First-principles data

1. B11 TiAu, under +3.38% shear between [110] and [001]: PET-OMat-S (machine-learned potential) wavenumber of the lowest-lying optical phonon at the Brillouin zone centre (negative if imaginary) 92.87 cm⁻¹